Simulation summary

At the r²SCAN+rVV10 level, the lanthanum yttrium indium selenide LaYIn₂Se₄ (P2/m) shows a one-dimensional rms displacement of La atoms at 0 K of 0.038 Å, a one-dimensional rms displacement of Y atoms at 0 K of 0.041 Å, a one-dimensional rms displacement of In atoms at 0 K of 0.057 Å and a one-dimensional rms displacement of Se atoms at 0 K of 0.046 Å.